First-principles data

antiperovskite Ti3InC (111), terminated by half a plane of C over Ti3In by r2SCAN -> vacuum work function 4.67 eV
orthorhombic Mg2Cu (012) (Fddd, #70) by r2SCAN -> vacuum work function 3.77 eV
Ba2RhPdIn6 (Immm), (011) surface, ending in Pd over Ba by r2SCAN -> vacuum work function 3.44 eV
cubic CaCu4In (110) (F-43m, #216) by r2SCAN -> vacuum work function 3.72 eV
Cu2ZnGeTe4 (I-4), (101) surface, ending in half a plane of Cu over Te, Cu, Te and Ge by r2SCAN+rVV10 -> vacuum work function 4.89 eV
Ba4Ir3O10 (P21/c), (100) surface, ending in O over Ba and IrO by r2SCAN -> vacuum work function 2.50 eV
monoclinic BaGaN (001) (C2/m, #12), terminated by N over N by r2SCAN -> vacuum work function 3.66 eV
tetragonal FePd4 (310) (I4/m, #87) by r2SCAN -> vacuum work function 4.74 eV
rhombohedral SrCaNiZn (11-20) (R3m, #160), 8.3 Å film by HSE06 -> vacuum work function 2.88 eV
orthorhombic SrSn4 (150) (Cmcm, #63), terminated by SrSn over 6 Sn by r2SCAN -> vacuum work function 3.66 eV
Nb3B4 (Immm), (011) surface, ending in Nb over Nb and Nb by r2SCAN -> vacuum work function 4.06 eV [measured: Nb3B4 (Immm): work function = 3.89 eV (298 K)]
rock-salt SnSb (Fm-3m), (111) surface, ending in Sb over Sn by r2SCAN+rVV10 -> vacuum work function 5.08 eV
CoPt (Pmma), (001) surface, ending in Co over Pt by r2SCAN -> vacuum work function 4.77 eV
orthorhombic ScTiN (021) (Cmmm, #65) by r2SCAN -> vacuum work function 3.77 eV
Co4Ni (I4/m), (110) surface, ending in Co over Co, Co and Co by r2SCAN -> vacuum work function 4.15 eV
L21 MgNi2Sb (111), terminated by Ni over Sb by r2SCAN -> vacuum work function 4.26 eV
orthorhombic YNiAl4 (010) (Cmcm, #63), terminated by Al over Y by r2SCAN -> vacuum work function 4.28 eV
hexagonal YCuIn (10-10) (P-62m, #189), 19.3 Å film by SG4 -> vacuum work function 3.24 eV
CoNi3 (Imm2), (100) surface, 7.3 Å film by PBEsol -> vacuum work function 4.57 eV
orthorhombic SrIrGa3 (221) (Cmcm, #63) by r2SCAN -> vacuum work function 2.94 eV
tetragonal Ca2PtAu (110) (P4/mmm, #123), 7.4 Å film by HSE03 -> vacuum work function 3.14 eV
orthorhombic Sr2Rh5B4 (111) (Fmmm, #69), terminated by Sr over B by r2SCAN -> vacuum work function 2.51 eV
rhombohedral CdSn2As2 (0001) (R-3m, #166) by RPBE -> vacuum work function 4.19 eV
MoSi2-type Zr2Pd (001), terminated by half a plane of Pd over Zr by r2SCAN -> vacuum work function 4.27 eV